{"compound": "CsFe3(SeO3)2F6", "space_group": "P-3m1", "system": "absolute temperature 300 K", "method": "r2SCAN+U", "median speed (heat carriers along the best direction) [km/s]": 2.0, "median lifetime (heat carriers along the best direction) [ps]": 2.4}
{"compound": "La3ONSe2", "space_group": "C2/m", "system": "absolute temperature 300 K", "method": "r2SCAN", "median speed (heat carriers along the worst direction) [km/s]": 1.3, "median lifetime (heat carriers along the worst direction) [ps]": 13}
{"compound": "barium iodate", "space_group": "C2/c", "system": "absolute temperature 300 K", "method": "r2SCAN", "median speed (heat carriers along the best direction) [km/s]": 1.5, "median lifetime (heat carriers along the best direction) [ps]": 5.6}
{"compound": "Sr2GaGeN", "space_group": "P2_1/m", "system": "absolute temperature 600 K", "method": "r2SCAN", "median speed (heat carriers along the best direction) [km/s]": 1.7, "median lifetime (heat carriers along the best direction) [ps]": 4.8}